Computed values

Calculations on Ba2Mg6Ga3 (space group P-62m) with r²SCAN yield an E_above_hull of 71 meV per atom, a cohesive energy of 2.30 eV atom⁻¹, an electronic density of states at the Fermi level N(E_F) of 0.66 per eV per atom, an unenhanced Sommerfeld coefficient γ of 17.2 mJ/(mol K²) and a density ρ of 3.44 g/cm3. With r²SCAN, we obtain for amorphous Zr61Y39 (remark: a learned potential made the glass; some cells are partly ordered) a density of states N(E_F) of 1.2 per eV per atom and a γ_bare of 3.4 ×10⁻⁴ k_B/K per atom. With r²SCAN, we obtain for Sc3NiRh2 (space group P4/mmm) an E_above_hull of 10 meV per atom, a cohesive energy of 5.46 eV atom⁻¹, an electronic density of states at the Fermi level N(E_F) of 0.48 per eV per atom, an unenhanced Sommerfeld coefficient γ of 6.78 mJ/(mol K²) and a density ρ of 6.80 g/cm3. With PBEsol+DMFT, we obtain for V5MoFe4 (space group P4/mmm) a γ of 93.23 mJ/(mol K²). Calculations on ordered inverse spinel Zn2SnO4 (space group P4_122) with r²SCAN yield a vib. entropy (50 K) of 8.4 J/(mol K), a vib. entropy (100 K) of 34.3 J/(mol K), a vib. entropy (200 K) of 91.0 J/(mol K), a vib. entropy (298 K) of 140.7 J/(mol K), a vib. entropy (600 K) of 247.1 J/(mol K) and a vib. entropy (1000 K) of 332.5 J/(mol K). Calculations on NbBS (space group R-3m) with PBEsol+DMFT yield a γ of 1.632 mJ/(mol K²). With r²SCAN, we obtain for Co24Pt5 (space group I-43m) an E_above_hull of 43 meV per atom, a cohesive energy of 4.93 eV atom⁻¹, an electronic density of states at the Fermi level N(E_F) of 0.87 per eV per atom, an unenhanced Sommerfeld coefficient γ of 59.2 mJ/(mol K²), a density ρ of 11.76 g/cm3 and an energy of formation including the spin-orbit interaction of -0.034 eV atom⁻¹. Calculations on ZrO2 (space group P4_2/nmc) (at 20 GPa) with r²SCAN yield an entropy at 298.15 K of 45.90 J/(mol K). Experiment gives ZrO2 (phase not stated) at ambient pressure a standard entropy of 50.36 J/(mol K) (298 K). Calculations on AgAl with Ni on 2 of 10 Ag sites and Pb on 1 of 10 Al sites with r²SCAN (remark: it fails the test of stability) yield a reaction volume change ΔV/V_0 (elements → compound) of 0.661 %, a formation enthalpy of 0.0219 eV/atom and a formation energy relative to competing phases of 0.20 eV/atom. With r²SCAN, we obtain for Mg8NiIr2 (space group C2/m) an E_above_hull of 72 meV per atom, a cohesive energy of 3.18 eV atom⁻¹, an electronic density of states at the Fermi level N(E_F) of 0.46 per eV per atom, an unenhanced Sommerfeld coefficient γ of 11.8 mJ/(mol K²), a density ρ of 5.52 g/cm3 and an energy of formation including the spin-orbit interaction of -0.204 eV atom⁻¹. Calculations on CuAl with r²SCAN yield a reaction volume change ΔV/V_0 (elements → compound) of 0.08 %, a formation enthalpy of -46.00 kJ/mol and a formation energy relative to competing phases of -6.32 kJ/mol. Calculations on amorphous Ta0.78Hf0.17Si0.05O2.39 with r²SCAN+rVV10 (remark: a learned potential made the glass) yield a vibrational entropy at 300 K of 2.38 k_B per atom and a zero point energy E_ZP of 73.1 meV per atom. Calculations on Fe3GaCd2 (space group P4/mmm) (on the lattice of Fe3GaAl2) with PBEsol+DMFT yield a γ of 107.34 mJ/(mol K²). Calculations on Pt2RhGa (space group P4/mmm) with r²SCAN yield an E_above_hull of 27 meV per atom, a cohesive energy of 5.33 eV atom⁻¹, an electronic density of states at the Fermi level N(E_F) of 0.66 per eV per atom, an unenhanced Sommerfeld coefficient γ of 6.28 mJ/(mol K²), a density ρ of 16.06 g/cm3 and an energy of formation including the spin-orbit interaction of -0.403 eV atom⁻¹. With r²SCAN, we obtain for MnPd14Zn (space group Amm2) an E_above_hull of 34 meV per atom, a cohesive energy of 4.04 eV atom⁻¹, an electronic density of states at the Fermi level N(E_F) of 1.06 per eV per atom, an unenhanced Sommerfeld coefficient γ of 40.0 mJ/(mol K²) and a density ρ of 11.25 g/cm3. With PBEsol+DMFT, we obtain for PdNi2Cd3 (space group P4/mmm) a γ of 7.722 mJ/(mol K²). With r²SCAN, we obtain for La8O3N4 (space group C2/m) an E_above_hull of 48 meV per atom, a cohesive energy of 6.00 eV atom⁻¹, an electronic density of states at the Fermi level N(E_F) of 0.36 per eV per atom, an unenhanced Sommerfeld coefficient γ of 12.9 mJ/(mol K²) and a density ρ of 7.04 g/cm3. Calculations on amorphous Ge27Sb10Se34Te29 with r²SCAN+rVV10 (remark: a learned potential made the glass) yield a vibrational entropy at 300 K of 5.32 k_B per atom and a zero point energy E_ZP of 23.2 meV per atom. With r²SCAN, we obtain for PmMnOSe2 (space group P4/nmm) an E_above_hull of 57 meV per atom, an electronic density of states at the Fermi level N(E_F) of 0.25 per eV per atom, an unenhanced Sommerfeld coefficient γ of 3.00 mJ/(mol K²), a density ρ of 6.14 g/cm3 and a total moment (4f moments not included) of 4 μB per formula unit. Calculations on Pd7GaP2 (space group I4/mmm) with r²SCAN yield an E_above_hull of 29 meV per atom, a cohesive energy of 4.36 eV atom⁻¹, an electronic density of states at the Fermi level N(E_F) of 0.37 per eV per atom, an unenhanced Sommerfeld coefficient γ of 8.7 mJ/(mol K²) and a density ρ of 9.73 g/cm3. Calculations on Ti3NbB4 (space group Amm2) with r²SCAN yield an E_above_hull of 1 meV per atom, a cohesive energy of 6.54 eV atom⁻¹, an electronic density of states at the Fermi level N(E_F) of 0.45 per eV per atom, an unenhanced Sommerfeld coefficient γ of 8.40 mJ/(mol K²) and a density ρ of 5.38 g/cm3. With r²SCAN, we obtain for Mg17Al11Si (space group Cm) an E_above_hull of 28 meV per atom, a cohesive energy of 2.54 eV atom⁻¹, an electronic density of states at the Fermi level N(E_F) of 0.32 per eV per atom, an unenhanced Sommerfeld coefficient γ of 21.8 mJ/(mol K²) and a density ρ of 2.16 g/cm3. Calculations on ZrTiN (space group C2/m) with r²SCAN yield an E_above_hull of 61 meV per atom, a cohesive energy of 6.41 eV atom⁻¹, an electronic density of states at the Fermi level N(E_F) of 0.69 per eV per atom, an unenhanced Sommerfeld coefficient γ of 4.86 mJ/(mol K²) and a density ρ of 5.89 g/cm3. With PBEsol, we obtain for LaIrAl6 (space group P4/mmm) a frequency of the lowest Γ-point optical mode (negative values denote imaginary frequencies) of 74.90 cm⁻¹, a mean linear expansion coefficient α at 300 K of 9.663 ×10⁻⁶ K⁻¹, a thermodynamic Grüneisen parameter γ_th at 300 K of 1.430, a Cp (300 K) of 183.20 J/(mol K) and an entropy at 298.15 K of 226.16 J/(mol K). With r²SCAN, we obtain for Mg2RhP (space group Amm2) an E_above_hull of 114 meV per atom, a cohesive energy of 3.68 eV atom⁻¹, an electronic density of states at the Fermi level N(E_F) of 0.26 per eV per atom, an unenhanced Sommerfeld coefficient γ of 2.44 mJ/(mol K²) and a density ρ of 4.45 g/cm3. Calculations on HfInGa2 (space group I4/mmm) with PET-MAD, harmonic, on a structure that the potential relaxed and DFT didn't yield an edge ratio ν_high/ν_low of the lowest-lying vibrational band gap predicted by an ML potential (1 for a gapless spectrum) of 1, a zero-point energy from a machine-learned potential of 22.8 meV per atom and a vibrational contribution to the entropy at T = 298 K (ML potential) of 161.2 J/(mol K). Calculations on MoV2S6 (space group R-3) (+1.6% uniaxial strain along [11-20]) with PBEsol+DMFT yield a γ of 21.987 mJ/(mol K²). With PBEsol+DMFT, we obtain for Cr3Co (space group Pmmm) a γ of 15.016 mJ/(mol K²). With PBEsol+DMFT, we obtain for delta-Al3Ni2 (11-20) (4.0 Å film) a γ of 10.950 mJ/(mol K²). With PBEsol+DMFT, we obtain for Ta5Fe (101) (space group P4/mmm) (9.1 Å film) a γ of 17.448 mJ/(mol K²). Calculations on Tm2TeO6 (space group P4_2/mnm) with r²SCAN, harmonic yield a r2SCAN ratio of the top to the bottom of the first phonon gap (1 if gapless) of 1.05, a zero-point energy (ZPE) calculated with r2SCAN of 67.0 meV per atom and a S_vib(298 K, r2SCAN) of 180.9 J/(mol K). With PBEsol+DMFT, we obtain for CoPt3 (space group I4/mmm) a γ of 72.60 mJ/(mol K²).